Simulation summary

wurtzite AlSb was studied in MACE-MPA-0 (machine-learned potential), where its cell volume equals 119.8 Å³ and its number of formula units Z equals 2.

Within PET-OMat-S+D3(BJ) (machine-learned potential), ordered Zn<sub>0.25</sub>Cd<sub>0.75</sub>S in P-43m, No. 215 is found to have a cell volume (8 atoms) of 189.1 Å³.

UCrO<sub>4</sub> in P2<sub>1</sub>/c, No. 14 was studied in MACE-MPA-0 (machine-learned potential), where its cell volume (Z = 2) equals 155.2 Å³.

KC<sub>9</sub> in R-3m, No. 166 was studied in r²SCAN+rVV10, where its cell volume (hexagonal axes) equals 747.0 Å³ and its number of formula units Z equals 6.